Simulation summary

Formula, Symmetry, System, Theory, Remark, Result
Al2Au6Ag, Amm2, -, DFT-r2SCAN, -, intraband plasma frequency 5.47 eV; Fermi velocity vF (rms) 9.60 ×10⁵ m/s; product of electrical resistivity ρ and carrier mean free path λ 16.5 ×10⁻¹⁶ Ω m²; minimum plasma energy ħω_p 5.28 eV; plasma frequency along the direction where it is highest 5.77 eV; resistivity–mean free path product along the best axis 15.4 ×10⁻¹⁶ Ω m²
Ge5Te6, R-3m, -, PBEsol + spin-orbit coupling, -, Tc (μ* = 0.10) 2.8 K; Tc (μ* = 0.16) 1.3 K
GaNi2SiS4, I-4, -, r2SCAN+rVV10, -, total magnetic moment per atom 0.12 μB/atom
VSi-terminated V3Si(001)/K(110) interface, -, -, r2SCAN+rVV10, -, work of separation W_sep 1.18 J/m²; adhesion energy Wad (capped at twice the metal's surface energy) 0.26 J/m²; Young's contact angle 0 degrees; film–substrate separation 2.67 Å
MgLa3, P4/mmm, -, DFT-r2SCAN, -, G 16.0 GPa; E-modulus 39.9 GPa; Poisson's ratio (μ) 0.25; density 5.34 g/cm³; bulk modulus −V(∂P/∂V) 26.5 GPa; AU 3.0
Sr2ZnRuO6, C2/m, -, DFT-HSE06, -, calculated direct band gap 1.00 eV
rhombohedral DyOF, -, O-on-F antisite defect, r2SCAN with HSE06 band edges, 4f levels left out, (2+/+) double donor level above the valence band 0.56 eV; (2+/+) double donor level below the conduction band 6.10 eV; (+/−) transition level above the valence band 1.38 eV; (+/−) transition level below the conduction band 5.29 eV
Pd5MnSc2, Pbam, -, DFT-r2SCAN, -, density 8.85 g/cm³
MgLa3S, Pmmm, -, DFT-r2SCAN, -, bulk modulus 31 GPa
monoclinic InSe, C2/m, Br at the Se position, DFT-HSE06, -, (+/0) donor level below the conduction band 0.01 eV
Si-site Bi at the interface of TiSi2(111) (C54 structure) with silicon (001), -, at a coverage of 1.12 × 10¹⁴ atoms cm⁻², DFT-HSE06, an idealized interface; the same calculation in r2SCAN failed its lab check, "n-type SBH 0.48 eV; Schottky barrier height to p-type material, φBp 0.67 eV"
Ag2GeSe2S, Cmc21, electron carriers, r2SCAN + spin-orbit coupling, "The undoped crystal's own electrons and holes change the coefficient by 10 μV/K or more up to 10¹⁸ per cm³ at 900 K, and the second set's often at heavier doping and lower temperature too. Those values hang on the gap, and on giving electrons and holes the same relaxation time. r2SCAN usually makes a gap too narrow. HSE06 gives these bands a gap of 1.05 eV", Seebeck coefficient S at T = 900 K and doping concentration 1e+18 cm⁻³ -238 μV K⁻¹; Seebeck coefficient S at T = 900 K and doping concentration 1e+19 cm⁻³ -203 μV K⁻¹; Seebeck coefficient S at T = 900 K and doping concentration 1e+20 cm⁻³ -87 μV K⁻¹
CuHfGe, P63/mmc, -, DFT-r2SCAN, -, ⟨dNN⟩ 2.530 Å
YHBrI, P-6m2, "neutral Y vacancy (site 1 of 2), 32-atom cell", r2SCAN50, -, calculated maximum gap around the Fermi energy 3.626 eV; net μ_spin per cell 1 μ_B; max. atomic spin moment ms 0.299 μ_B
Sc3Si5/GaN(10-10) Schottky junction, -, -, r2SCAN with HSE06 band edges, this method failed its lab check, Schottky barrier to the conduction band 0.85 eV; Schottky barrier to the valence band 2.30 eV
Li2Sn(OH)6, P21/c, -, DFT-r2SCAN, -, Fröhlich polaron constant α of conduction electrons 2.03; electron polaron binding energy Ep 155 meV; polaronic electron mass 0.74 m₀; Fröhlich polaron coupling constant for holes 7.34; effective LO phonon energy ħω_LO 74 meV